Simulation summary

r²SCAN predicts that BaPd(PO4)2 (space group R-3) has a ΔEf of -2.17 eV/atom.

r²SCAN gives Hf7O13(CO3) (space group P2_1) a ΔEf of -3.45 eV/atom.

r2SCAN+rVV10 gives Rb2CeSm2Se6 (space group C2/m) a ΔEf of -1.96 eV/atom.

GGA-PBEsol predicts that ZrSi5C6 (space group R3) has a ΔEf of -0.15 eV/atom.

r²SCAN predicts that Ca2Cu2Zn15 (space group R-3m) has a ΔEf of -0.19 eV/atom.

HSE predicts that Zr4GeC2S (space group P-6m2) (remark: doubtful: it includes the strain energy of another functional's geometry) has a ΔEf of -1.24 eV/atom.

r²SCAN gives LaMgIr4 (space group F-43m) a ΔEf of -0.48 eV/atom.

r2SCAN+rVV10 gives Sc4TeS2 (space group R-3m) a ΔEf of -1.56 eV/atom.